formula  symmetry  case  method  remark  result  measured
Mn2PtN  Pmmn  -  r2SCAN  -  energy above hull 110 meV/atom; cohesive energy 4.80 eV/atom; states at Fermi level 0.30 per eV per atom; unenhanced Sommerfeld coefficient 2.80 mJ/(mol K²); density 10.92 g/cm³; formation energy with spin-orbit coupling -0.551 eV/atom  -
LaO  Fm-3m, No. 225  -  PET-OMAD-S (machine-learned potential)  -  mean linear thermal expansion coefficient at 300 K 10.27 10⁻⁶/K; mean Grüneisen parameter at 300 K 1.840; heat capacity at constant pressure at 300 K 46.50 J/(mol K); entropy at 298.15 K 58.84 J/(mol K)  -
Fe2ScB6  Immm, No. 71  -  r2SCAN  -  energy above hull 73 meV/atom; cohesive energy 6.02 eV/atom; states at Fermi level 0.27 per eV per atom; unenhanced Sommerfeld coefficient 5.67 mJ/(mol K²); density 4.83 g/cm³  -
GaPdNb  P63/mmc, No. 194  -  r2SCAN  -  energy above hull 72 meV/atom; cohesive energy 4.91 eV/atom; states at Fermi level 0.59 per eV per atom; unenhanced Sommerfeld coefficient 4.20 mJ/(mol K²); density 9.51 g/cm³  -
Rh2MnMg  Fm-3m, No. 225  -  r2SCAN  -  energy above hull 0.0 meV/atom; cohesive energy 4.42 eV/atom; states at Fermi level 0.53 per eV per atom; unenhanced Sommerfeld coefficient 5.00 mJ/(mol K²); density 8.33 g/cm³  -
Mo  Im-3m  -  PBEsol+DMFT  -  electronic heat capacity coefficient γ 1.529 mJ/(mol K²)  Sommerfeld coefficient 1.83 mJ/(mol K²)
CoSn with Fe on 4 of 12 Co sites  -  -  r2SCAN  it fails the test of stability  volume change on forming from the elements -9.38 %; heat of formation -0.0194 eV/atom; energy above competing phases 0.0625 eV/atom  -
1T-PtSe2  -  -  r²SCAN+rVV10  -  vibrational entropy (50 K) 10.8 J/(mol K); vibrational entropy (100 K) 33.9 J/(mol K); vibrational entropy (200 K) 73.8 J/(mol K); vibrational entropy (298 K) 101.1 J/(mol K); vibrational entropy (600 K) 151.8 J/(mol K); vibrational entropy (1000 K) 189.6 J/(mol K)  -
Al6PtLa2  P-3m1, No. 164  -  r2SCAN  -  energy above hull 106 meV/atom; cohesive energy 4.52 eV/atom; states at Fermi level 0.53 per eV per atom; unenhanced Sommerfeld coefficient 11.25 mJ/(mol K²); density 5.68 g/cm³; formation energy with spin-orbit coupling -0.621 eV/atom  -
SnHf5Ge2  I4/mcm, No. 140  -  r2SCAN  -  energy above hull 52 meV/atom; cohesive energy 5.97 eV/atom; states at Fermi level 0.82 per eV per atom; unenhanced Sommerfeld coefficient 15.36 mJ/(mol K²); density 12.07 g/cm³; formation energy with spin-orbit coupling -0.617 eV/atom  -
SnNbHf  P4/nmm, No. 129  -  r2SCAN  -  energy above hull 14 meV/atom; cohesive energy 5.69 eV/atom; states at Fermi level 0.43 per eV per atom; unenhanced Sommerfeld coefficient 3.03 mJ/(mol K²); density 10.38 g/cm³; formation energy with spin-orbit coupling -0.339 eV/atom  -
BaLiP  Cmcm, No. 63  -  PET-OMAD-S (machine-learned potential)  -  mean linear thermal expansion coefficient at 300 K 19.86 10⁻⁶/K; mean Grüneisen parameter at 300 K 1.504; heat capacity at constant pressure at 300 K 70.62 J/(mol K); entropy at 298.15 K 101.43 J/(mol K)  -
Ga2SiS  I-42d, No. 122  -  r2SCAN  -  isochoric heat capacity (50 K) 22.8 J/(mol K); isochoric heat capacity (100 K) 50.0 J/(mol K); isochoric heat capacity (200 K) 78.4 J/(mol K); isochoric heat capacity (298 K) 88.8 J/(mol K); isochoric heat capacity (600 K) 96.8 J/(mol K); isochoric heat capacity (1000 K) 98.8 J/(mol K)  -
h-MgO  P63/mmc, No. 194  -  r²SCAN, quasi-harmonic to first order, at constant pressure, with the electrons' part, if any  -  heat capacity at constant pressure at 300 K by r2SCAN 36.8 J/(mol K)  MgO (Fm-3m): heat capacity 37.15 J/(mol K) (single crystal, 298 K, macrocrystal)
V4SrRb2O12  P4/nbm, No. 125  -  r2SCAN  -  isochoric heat capacity (50 K) 108 J/(mol K); isochoric heat capacity (100 K) 201 J/(mol K); isochoric heat capacity (200 K) 304 J/(mol K); isochoric heat capacity (298 K) 359 J/(mol K); isochoric heat capacity (600 K) 431 J/(mol K); isochoric heat capacity (1000 K) 456 J/(mol K)  -
BiNaSe2  R-3m, No. 166  -  r²SCAN+rVV10, harmonic  -  ratio of the lowest phonon gap's upper edge to its lower (1 if there is no gap) by r2SCAN 1; zero-point energy by r2SCAN 20.9 meV per atom; vibrational entropy at 298 K by r2SCAN 171.2 J/(mol K)  -
PtAl with copper occupying 6 out of 12 platinum sites  -  -  r2SCAN  it fails the test of stability  volume change on forming from the elements -4.41 %; heat of formation -0.683 eV/atom; energy above competing phases 0.082 eV/atom  -
PdPS  Pbcn, No. 60  -  r²SCAN+rVV10  -  isochoric heat capacity (50 K) 12.3 J/(mol K); isochoric heat capacity (100 K) 30.9 J/(mol K); isochoric heat capacity (200 K) 54.0 J/(mol K); isochoric heat capacity (298 K) 63.6 J/(mol K); isochoric heat capacity (600 K) 71.7 J/(mol K); isochoric heat capacity (1000 K) 73.8 J/(mol K)  -
Ca2ZnBiN  P4/mmm  -  r2SCAN  -  vibrational entropy (50 K) 22.0 J/(mol K); vibrational entropy (100 K) 61.0 J/(mol K); vibrational entropy (200 K) 124.0 J/(mol K); vibrational entropy (298 K) 168.5 J/(mol K); vibrational entropy (600 K) 251.5 J/(mol K); vibrational entropy (1000 K) 314.5 J/(mol K)  -
RuNiMgP2  I-4m2, No. 119  -  r2SCAN  -  energy above hull 77 meV/atom; cohesive energy 4.49 eV/atom; states at Fermi level 0.42 per eV per atom; unenhanced Sommerfeld coefficient 4.95 mJ/(mol K²); density 5.87 g/cm³  -
AgSrAs  P63/mmc, No. 194  -  PET-OMAD-S (machine-learned potential)  -  lowest optical phonon at the zone centre (negative if imaginary) 52.57 cm⁻¹; mean linear thermal expansion coefficient at 300 K 14.30 10⁻⁶/K; thermal expansion coefficient across the c axis at 300 K 17.29 10⁻⁶/K; thermal expansion coefficient along the c axis at 300 K 8.315 10⁻⁶/K; mean Grüneisen parameter at 300 K 1.257; heat capacity at constant pressure at 300 K 73.86 J/(mol K)  -
Sr3Cu3Zn2  Cmcm  -  r2SCAN  -  energy above hull 50 meV/atom; cohesive energy 2.60 eV/atom; states at Fermi level 0.56 per eV per atom; unenhanced Sommerfeld coefficient 10.48 mJ/(mol K²); density 4.88 g/cm³  -
Ce2UTaN6  P21/c  -  r2SCAN  -  energy above hull 35 meV/atom; cohesive energy 6.59 eV/atom; states at Fermi level 0.52 per eV per atom; unenhanced Sommerfeld coefficient 12.3 mJ/(mol K²); density 9.53 g/cm³; formation energy with spin-orbit coupling -1.602 eV/atom  -
CuNb3  Cmmm, No. 65  -  PBEsol+DMFT  -  electronic heat capacity coefficient γ 8.508 mJ/(mol K²)  -
Al4LuLa  R-3m, No. 166  -  r²SCAN+rVV10, quasi-harmonic to first order, at constant pressure, with the electrons' part, if any  -  heat capacity at constant pressure at 300 K by r2SCAN 142.2 J/(mol K)  -
W37Mo26Fe20Si17 amorphous alloy  -  -  r2SCAN  a learned potential made the glass; some cells are partly ordered  vibrational entropy at 300 K 3.88 k_B per atom; zero-point energy 34.8 meV/atom  -
Sn2Cu9Mg  P-4m2, No. 115  -  r²SCAN, quasi-harmonic to first order, at constant pressure, with the electrons' part, if any  -  heat capacity at constant pressure at 300 K by r2SCAN 301 J/(mol K)  -
Sn2CdMgAs4  I-4, No. 82  -  r²SCAN+rVV10  -  vibrational entropy (50 K) 46.4 J/(mol K); vibrational entropy (100 K) 115.2 J/(mol K); vibrational entropy (200 K) 222.4 J/(mol K); vibrational entropy (298 K) 295.2 J/(mol K); vibrational entropy (600 K) 430.4 J/(mol K); vibrational entropy (1000 K) 531.2 J/(mol K)  -
Sc2Ba2Se5  C2/c, No. 15  -  PET-MAD, harmonic, on a structure that the potential relaxed and DFT didn't  -  ratio of the lowest phonon gap's upper edge to its lower (1 if there is no gap) by a learned potential 1.11; zero-point energy by a learned potential 24.7 meV per atom; vibrational entropy at 298 K by a learned potential 365.4 J/(mol K)  -
AuI2  C2/m, No. 12  -  r²SCAN+rVV10  -  energy above hull 24 meV/atom; cohesive energy 2.26 eV/atom; states at Fermi level 0.58 per eV per atom; unenhanced Sommerfeld coefficient 4.11 mJ/(mol K²); density 7.20 g/cm³; formation energy with spin-orbit coupling 0.000 eV/atom  -
GaV2Nb  Fm-3m, No. 225  double counting: fixed, bands: pbesol, kelvin: 600  PBEsol+DMFT at 600 K with a fixed double counting  -  magnetic ions' share of the states at the poorer edge of the gap by DMFT, taken as 0 if there is no gap or a wide band sets it 0.00 %; electronic heat capacity coefficient by DMFT 8.4 mJ/(mol K²)  -
Co5Ag2  I4/mmm, No. 139  -  PBEsol+DMFT  -  electronic heat capacity coefficient γ 150.08 mJ/(mol K²)  -